{"formula": "BaSm2PtO5", "sg": "P4/mbm", "xc": "r²SCAN", "ratio of bulk to shear moduli (K/G)": 2.31, "longitudinal sound velocity [km s⁻¹]": 5.02, "transverse elastic wave velocity vt [km s⁻¹]": 2.63, "Debye-averaged speed of sound [km s⁻¹]": 2.94, "Debye temperature TD [K]": 358, "amorphous limit of the lattice thermal conductivity [W/(m K)]": 0.96}
{"formula": "Ba8MgIn2", "sg": "Immm", "xc": "r²SCAN", "(ρλ)_max (worst transport axis) [×10⁻¹⁶ Ω m²]": 74.3, "current spin polarization [%]": 33}
{"formula": "cubic LiEu2(CN2)Br3", "sg": "No. 227", "xc": "r²SCAN", "electric field gradient asymmetry η at the bromine nucleus": 0.11, "magnitude of the Br quadrupole coupling constant [MHz]": 23.3, "highest NQR transition frequency for Br [MHz]": 11.7}
{"formula": "monoclinic RbK2NpF6", "sg": "No. 14", "xc": "r²SCAN", "distance to the convex hull [meV atom⁻¹]": 66, "cohesive energy (E_coh) [eV per atom]": 4.60, "ρ [g/cm3]": 4.12, "spin-orbit-corrected formation energy per atom [eV per atom]": -3.364}
{"formula": "orthorhombic MgB7 (magnesium heptaboride)", "sg": "No. 74", "xc": "r²SCAN", "Fröhlich-model mass m* of valence-band holes [m₀]": 1.2, "electron effective mass in the Fröhlich model [m₀]": 0.68}
{"formula": "Bi15ScZr16O56", "sg": "R-3m", "xc": "r²SCAN", "formation energy per atom [eV per atom]": -2.62}
{"formula": "cubic MoMg6", "sg": "No. 225", "xc": "r²SCAN", "average DOS within approximately ±0.2 eV of the Fermi level [states/eV per atom]": 0.979, "arithmetic mean of the Voigt and Reuss shear moduli [GPa]": 22.59, "Hill Young's modulus EH [GPa]": 59.34, "elastic tensor component C11 [GPa]": 70.27, "elastic tensor component C12 [GPa]": 44.45, "elastic tensor component C44 [GPa]": 32.85}
{"formula": "monoclinic ZrMo2O8 (zirconium(IV) molybdate)", "sg": "No. 12", "case": "nitrogen-on-oxygen substitution (N_{O}), Wyckoff site 4i, x = 0.39, y = 0, z = 0.63", "xc": "r2SCAN+rVV10 with HSE06 band edges", "remark": "further charges may be stable", "(3+/-) level relative to the valence band maximum [eV]": 2.17, "(3+/-) level's depth below the conduction band minimum [eV]": 2.12}
{"formula": "tetragonal CaAg2Ga2", "sg": "No. 139", "xc": "r²SCAN", "stiffness coefficient c11 [GPa]": 85.9, "stiffness coefficient c12 [GPa]": 45.0, "stiffness coefficient c13 [GPa]": 66.7, "stiffness coefficient c33 [GPa]": 92.5, "stiffness coefficient c44 [GPa]": 25.4, "stiffness coefficient c66 [GPa]": 20.8}
{"formula": "monoclinic Ca3Ga2P4", "sg": "No. 15", "case": "silicon-on-gallium substitution (Si_{Ga}), growth conditions giving the lowest defect formation energy", "xc": "r2SCAN with HSE06 band edges", "formation energy E_f of the defect with charge +1 for a Fermi level at the top of the valence band [eV]": -0.16}
{"formula": "monoclinic Co(H2PO4)2·2H2O", "sg": "No. 14", "xc": "r2SCAN+U+rVV10", "TCW [K]": -8.0}
{"formula": "monoclinic Sr2CoRhO6", "sg": "No. 12", "case": "absolute temperature 300 K", "xc": "r2SCAN+U", "remark": "metallic, and in good metals electrons carry most of the heat; the lattice part leaves out scattering by electrons, so may be too high", "phonon thermal conductivity (κph) [W/(m K)]": 3.2, "phonon thermal conductivity of the isotopically pure crystal [W/(m K)]": 3.2, "lattice thermal conductivity κL for 100 nm grains [W/(m K)]": 2.9, "thermal diffusivity due to phonons [mm²/s]": 1.1, "isochoric volumetric heat capacity [MJ/(m³ K)]": 2.86, "heat-capacity-weighted anharmonic linewidth-to-frequency ratio in percent": 3.6}